- SrMnSbF in P4/nmm: r2SCAN+rVV10 elongation of the Wulff shape 1, degree of flatness of the equilibrium particle shape 1.3, weighted surface energy γ̄ (Wulff shape) 0.69 J/m², formation energy at a particle size of 5 nm -1.939 eV per atom, relative area of the {001} form in the equilibrium morphology 0.0 %
- GaFe3Si2 in P6/mmm, No. 191: DFT-r2SCAN elongation of the Wulff shape 1.15, degree of flatness of the equilibrium particle shape 1, area fraction of the dominant facet family in the Wulff shape 40 %, weighted surface energy γ̄ (Wulff shape) 1.96 J/m², formation energy at a particle size of 5 nm -0.001 eV per atom, sphericity of the Wulff shape 0.95
- Sr5Si2P in I4/mcm, No. 140: r2SCAN+rVV10 (remark: with most of the surface rearranged) elongation of the Wulff shape 1, degree of flatness of the equilibrium particle shape 1.27, area fraction of the dominant facet family in the Wulff shape 49 %, weighted surface energy γ̄ (Wulff shape) 0.70 J/m², formation energy at a particle size of 5 nm -0.540 eV per atom, sphericity of the Wulff shape 0.94
- NbPo2 in C2/m: r2SCAN+rVV10 elongation of the Wulff shape 1.07, degree of flatness of the equilibrium particle shape 2.39, area fraction of the dominant facet family in the Wulff shape 47 %, weighted surface energy γ̄ (Wulff shape) 0.40 J/m², formation energy at a particle size of 5 nm -0.143 eV per atom, sphericity of the Wulff shape 0.80